Task: estimate the AMSET without the carriers' screening of phonons (r²SCAN's bands fitted to HSE06's, with spin-orbit coupling) result for AgInTe2 (I-42d).
Answer: hole mobility at 300 K (AMSET) 115 cm²/(V s), maximum p-type power factor at 300 K from AMSET 10.1 μW/(cm K²), Seebeck coefficient calculated with AMSET at 300 K and a hole concentration of 10¹⁹ cm⁻³ 253 μV/K, ZT_max (p-type, T = 300 K, κ_ph assumed) 0.24, hole drift mobility along the second-best axis at T = 300 K from AMSET 103 cm²/(V s) and 1/τ_POP (holes, pure crystal, 300 K) 31.7 per ps
Experimentally, it has a hole mobility of 100 cm²/(V s).

Task: estimate the AMSET without the carriers' screening of phonons (r²SCAN's bands fitted to HSE06's, with spin-orbit coupling) result for NaGe3P3 (Pmc21) (temperature: 300, bands: hse06, carriers: holes, doping: 19).
Answer: hole mobility at 300 K (AMSET) 106 cm²/(V s), hole drift mobility along the second-best axis at T = 300 K from AMSET 50 cm²/(V s), POP share of the total hole scattering rate at 300 K (pure crystal) 90 %, 1/τ_POP (holes, pure crystal, 300 K) 27.3 per ps, hole mobility at p = 10¹⁹ cm⁻³ and 300 K (AMSET) 60 cm²/(V s) and σ (p = 10¹⁹ cm⁻³, 300 K, AMSET) 96 S/cm